Computed values

r2SCAN+rVV10 run on Zn(0001) on SrHfO3(001) (orthorhombic perovskite structure) finished: interfacial distance = 2.42 Å
r2SCAN+rVV10 run on Pt(111) on ZrO2(210) (polar orthorhombic hafnia structure) finished: interfacial distance = 2.00 Å